First-principles data

According to r2SCAN, against HSE06's band edges, interstitial N in CdZnSi2P4 (space group I-4) has a defect donor level below the conduction band edge of 1.44 eV, an acceptor energy level E_A measured from the top of the valence band of 1.26 eV and a deepest defect level measured from the nearest band edge of 0.87 eV.